Q: What does HSE06 give for the point defect Hf_Ta in a-Ta₂O₅ (average over sites) (remark: this method failed its lab check; a learned potential made the glass; the carrier often lies away from the defect)?
A: The (-/2-) thermodynamic transition level above the valence band edge is 4.70 eV and the (-/2-) thermodynamic transition level below the conduction band edge is 0.19 eV.

Q: What does r2SCAN give for a B_C-Be_Si pair in 4H-SiC (remark: B_C–Be_Si can rearrange into a lower defect)?
A: The (-/2-) thermodynamic transition level above the valence band edge is 1.61 eV and the (2-/3-) thermodynamic transition level above the valence band edge is 2.65 eV.

Task: estimate the HSE06 result for the point defect Wᵢ in Pb₂ZrTiO₆ (space group R3m) (remark: further charges may be stable).
Answer: (2+/0) thermodynamic transition level above the valence band edge 2.90 eV, (2+/0) thermodynamic transition level below the conduction band edge 1.00 eV, (0/-) thermodynamic transition level above the valence band edge 3.29 eV, (0/-) thermodynamic transition level below the conduction band edge 0.61 eV, (-/2-) thermodynamic transition level above the valence band edge 3.37 eV and (-/2-) thermodynamic transition level below the conduction band edge 0.53 eV

Q: What does r²SCAN+rVV10 with HSE06 band edges give for Sc on Ge's site in Sc2GeTe4 (space group C2/m)?
A: The (+/0) thermodynamic transition level above the valence band edge is 0.80 eV and the (+/0) thermodynamic transition level below the conduction band edge is 0.00 eV.

Q: What does r²SCAN with HSE06 band edges give for the point defect N_O in Sc₂WO₆ (space group P4₂/mnm) (crystallographic position 8j, x/a = 0.31, y/b = 0.31, z/c = 0.35)?
A: The (0/-) thermodynamic transition level above the valence band edge is 1.22 eV and the (0/-) thermodynamic transition level below the conduction band edge is 2.71 eV.

Task: estimate the HSE06 result for Al on Ti's site in tetragonal SrTiO3 (space group I4/mcm) (remark: sensitive to the host's soft mode; the perfect host can distort, which the reference lacks).
Answer: (+/-) thermodynamic transition level above the valence band edge 0.35 eV and (+/-) thermodynamic transition level below the conduction band edge 3.04 eV

Q: What does r²SCAN with HSE06 band edges give for the point defect V_O in Ba₂Nb₂O₇ (space group Cmc2₁) (Wyckoff site 4a, x = 0, y = 0.3, z = 0.21) (remark: further charges may be stable)?
A: The (2+/+) thermodynamic transition level above the valence band edge is 3.53 eV.

Task: estimate the r²SCAN with HSE06 band edges result for the point defect Si_Ga in chalcopyrite CuGaSe₂ (remark: further charges may be stable).
Answer: (+/0) thermodynamic transition level above the valence band edge 1.34 eV and (+/0) thermodynamic transition level below the conduction band edge 0.01 eV